Simulation summary

With r2SCAN+rVV10, for the best-conducting or the mean polarisation, we obtain for Li3SrGeN2 (space group P21/m) (wavelength: 633, thickness: 10) a lowest plasmon resonance energy (max-conductivity or avg. polarization) of 2.14 eV and a threshold energy for interband transitions to give ε″ = 1 (most conductive or averaged polarisation) of 2.94 eV. With r2SCAN, for the best-conducting or the mean polarisation, we obtain for PtZnSi (space group Pnma) a lowest plasmon resonance energy (max-conductivity or avg. polarization) of 17.63 eV. Calculations on TiReTc (space group Cmcm, no. 63) (wavelength: 633, thickness: 10) with PBEsol, for the best-conducting or the mean polarisation (remark: above a zero of ε1 at 1.04 eV that is too damped to count) yield a lowest plasmon resonance energy (max-conductivity or avg. polarization) of 15.61 eV. With PBEsol, for the best-conducting or the mean polarisation, we obtain for Mg₅Hg₄Sb (space group P4/mmm, no. 123) (wavelength: 633, thickness: 10) a lowest plasmon resonance energy (max-conductivity or avg. polarization) of 9.89 eV. Calculations on Cr₂AlB₂ MAB phase with r2SCAN, for the best-conducting or the mean polarisation (remark: above a zero of ε1 at 0.66 eV that is too damped to count) yield a lowest plasmon resonance energy (max-conductivity or avg. polarization) of 23.75 eV. Calculations on LiMgPd (space group P4/nmm) with r2SCAN, for the best-conducting or the mean polarisation yield a lowest plasmon resonance energy (max-conductivity or avg. polarization) of 7.88 eV. With r2SCAN+rVV10, for the best-conducting or the mean polarisation, we obtain for HfGeSe (space group P4/nmm, no. 129) a lowest plasmon resonance energy (max-conductivity or avg. polarization) of 20.40 eV. Calculations on TiNbB2F2 (space group P3m1) with r2SCAN+rVV10, for the best-conducting or the mean polarisation yield a lowest plasmon resonance energy (max-conductivity or avg. polarization) of 11.86 eV. Calculations on RaNi₂As₂ (space group I4/mmm, no. 139) with r2SCAN, for the best-conducting or the mean polarisation yield a lowest plasmon resonance energy (max-conductivity or avg. polarization) of 11.27 eV. Calculations on Cu₃AlO₂ (space group P3̄m1, no. 164) with r2SCAN, for the best-conducting or the mean polarisation (remark: above a zero of ε1 at 1.53 eV that is too damped to count) yield a lowest plasmon resonance energy (max-conductivity or avg. polarization) of 20.78 eV. With r2SCAN, for the best-conducting or the mean polarisation, we obtain for Li₅ZnAlSn (space group R3m, no. 160) a lowest plasmon resonance energy (max-conductivity or avg. polarization) of 1.96 eV. With r2SCAN, for the best-conducting or the mean polarisation, we obtain for Sc₂SeI₂ (space group P3̄m1, no. 164) (wavelength: 633, thickness: 10) a lowest plasmon resonance energy (max-conductivity or avg. polarization) of 17.88 eV. Calculations on BaAl₂ (space group Fd3̄m, no. 227) with r2SCAN+rVV10, for the best-conducting or the mean polarisation yield a lowest plasmon resonance energy (max-conductivity or avg. polarization) of 11.14 eV. Calculations on Na₅Bi₄ (space group Immm, no. 71) with r2SCAN+rVV10, for the best-conducting or the mean polarisation yield a lowest plasmon resonance energy (max-conductivity or avg. polarization) of 3.54 eV. Calculations on Mg3Pd4Ga (space group Im-3m) (wavelength: 633, thickness: 10) with PBEsol, for the best-conducting or the mean polarisation (remark: above a zero of ε1 at 6.96 eV that is too damped to count) yield a lowest plasmon resonance energy (max-conductivity or avg. polarization) of 15.29 eV. Calculations on gamma-CuBe with r2SCAN+rVV10, for the best-conducting or the mean polarisation yield a lowest plasmon resonance energy (max-conductivity or avg. polarization) of 3.26 eV. With r2SCAN, for the best-conducting or the mean polarisation, we obtain for MgAl (space group P4/mmm, no. 123) a lowest plasmon resonance energy (max-conductivity or avg. polarization) of 13.50 eV. With r2SCAN, for the best-conducting or the mean polarisation, we obtain for Ni₃Zn₂Si₄ (space group P3̄m1, no. 164) (remark: above a zero of ε1 at 2.09 eV that is too damped to count) a lowest plasmon resonance energy (max-conductivity or avg. polarization) of 18.28 eV. With r2SCAN, for the best-conducting or the mean polarisation, we obtain for NaCu₂O₃ (space group Cmmm, no. 65) (remark: above a zero of ε1 at 2.12 eV that is too damped to count) a lowest plasmon resonance energy (max-conductivity or avg. polarization) of 5.10 eV. With r2SCAN+rVV10, for the best-conducting or the mean polarisation, we obtain for CoSeBr (space group Pmmn, no. 59) a lowest plasmon resonance energy (max-conductivity or avg. polarization) of 22.09 eV. Calculations on SrMg₂ Laves phase with r2SCAN, for the best-conducting or the mean polarisation yield a lowest plasmon resonance energy (max-conductivity or avg. polarization) of 9.48 eV. With r2SCAN, for the best-conducting or the mean polarisation, we obtain for RbTcO₃ (space group Pm3̄m, no. 221) a lowest plasmon resonance energy (max-conductivity or avg. polarization) of 2.10 eV. Calculations on ZrSBr (space group Pmmn, no. 59) with r2SCAN+rVV10, for the best-conducting or the mean polarisation yield a lowest plasmon resonance energy (max-conductivity or avg. polarization) of 2.27 eV. With r2SCAN, for the best-conducting or the mean polarisation, we obtain for InSbTe2 (space group I41/amd) a lowest plasmon resonance energy (max-conductivity or avg. polarization) of 15.45 eV.